Simulation summary

At the r2SCAN level, Ba₂CuAu₆Bi (C2/m, #12) shows an electronic density of states at the Fermi level N(EF) of 0.34 per eV per atom.

According to r²SCAN+rVV10, CrTeBr (Pmmn, #59) (remark: without scattering by electrons or spins; metallic, and in good metals electrons carry most of the heat; the lattice part leaves out scattering by electrons, so may be too high) has a phononic thermal conductivity κph parallel to the crystallographic a axis at 300 K from the BTE at the r2SCAN level of 13.02 W/(m K), a lattice thermal conductivity along the b axis at 300 K (BTE, r2SCAN) of 6.68 W/(m K), a c-axis phonon thermal conductivity κph at T = 300 K (Boltzmann transport equation, r²SCAN meta-GGA) of 0.95 W/(m K), an isotope-pure κph at T = 300 K, averaged over directions (BTE, r2SCAN) of 7.08 W/(m K) and a largest principal value of the lattice thermal conductivity tensor at 300 K from r²SCAN with van der Waals interactions of 13.0 W/(m K).

According to r2SCAN, AlTiSbO₆ (P4₂nm, #102) has a net magnetic moment μ of 0.00 μB/atom.

At the r²SCAN+rVV10 level, La₂YSe₄ (Cmcm, #63) shows an electric field gradient Vzz at La of -3.34 ×10²¹ V/m², a La quadrupolar asymmetry parameter ηQ of 0.53, a La quadrupolar coupling constant CQ (absolute value) of 16.7 MHz, a maximum lanthanum nuclear quadrupole resonance (NQR) frequency of 3.46 MHz, an electric field gradient Vzz at Y of 7.92 ×10²¹ V/m² and an Y quadrupolar asymmetry parameter ηQ of 0.94.

At the PBEsol level, Cr₅Ir (P4/mmm, #123) (+1.5% biaxial strain in the (001) plane) shows a volume per atom of 11.9 Å3/atom.

At the EAM (force field) level, Ti3Pt (Pm-3n) (+3% shear strain between [001] and [110]) shows a lowest Γ-point phonon frequency excluding acoustic modes (imaginary reported as negative) of 66.06 cm-1.

At the r²SCAN+rVV10 level, CaLaBi (I4/mmm, #139) shows an ε1 at 633 nm of 8.9 and an imaginary part of the relative permittivity at 633 nm of 6.2.

At the the study of a defect (r²SCAN, against HSE06's band edges) level, V on Si's site in 4H-SiC (P63mc) shows a defect formation energy at mid-gap under the most favorable growth conditions of 2.74 eV and a formation energy of the defect on its preferred site (Fermi level at midgap, most favourable chemical potentials) of 2.74 eV.

At the r²SCAN with HSE06 band edges level, a substitutional Al impurity at the Ge site (AlGe) in Ge₅Si₁₁ (Cm, #8) (site 2a at 0.87 0 0.06, in the growth that favours it most) shows a formation energy E_f of the defect with charge 0 for a Fermi level at the top of the valence band of 0.90 eV and a formation energy E_f of the defect with charge -1 for a Fermi level at the top of the valence band of 0.92 eV.

At the r2SCAN level, the (111) face of Ho₂Mg₃Ni₂ (Cmmm, #65) (no spin) shows a work function of 3.64 eV.

According to r2SCAN, TiNbV₂N₄ (P4/mmm, #123) (on the lattice of ZrNbV2N4) has a mean nearest-neighbour (NN) spacing of 2.164 Å and a mean distance d_avg of the 6 nearest atoms from the Ti site of 2.178 Å.

According to r2SCAN, EuBS₃O₁₂ (C2/c, #15) has an electron effective mass of 31.00 m0.

According to PBEsol, MgHg2ZnS4 (I-42m) has a mh* (harmonic average over directions) of 0.258 m0, a polycrystalline shear modulus in the Voigt-Reuss-Hill approximation of 19.40 GPa, a Hill Young's modulus EH of 52.82 GPa, a stiffness matrix element C11 of 80.09 GPa and a stiffness matrix element C12 of 56.71 GPa.

At the MS-B86bl level, SrCu (I4/mmm, #139) shows a volume per atom of 33.6 Å3/atom.

At the HSE06+BSE level, Ag3SO4F (P-43m) (at 8 GPa) shows an exciton binding energy (lowest direct state) of 0.737 eV and a BSE refractive index at 589 nm of 1.891.

According to AM05, CuInSiSe4 (I-4) has a mh* (harmonic average over directions) of 0.355 m0.